tetragonal FeNi₄Zn₃ in P4/mmm, no. 123
functional: WC
DOS within ~0.2 eV of EF: 0.525 states/eV per atom
spin polarization near EF: -30.66 %
largest atomic spin magnetic moment: 2.707 μ_B